[PET-OMat-S (machine-learned potential)] MnFeNi2 (space group Pmmm) (remark: doubtful: it relaxed to a cell whose proportions differ from the given one's by over 8%): unit cell volume = 46.85 Å³, number of atoms in the cell = 4
[r2SCAN meta-GGA] Au2Ga2Bi (space group P6_3/mmc): unit cell volume (Z = 2) = 219.0 Å³, volume per atom = 21.90 Å³
[optB86b-vdW] Sr(OH)2 (space group Pnma): unit cell volume = 231.0 Å³, number of atoms in the cell = 20, volume per atom = 11.55 Å³
[MS-B86bl] NiCuAl4 (space group P3m1): unit cell volume = 84.64 Å³, number of atoms in the cell = 6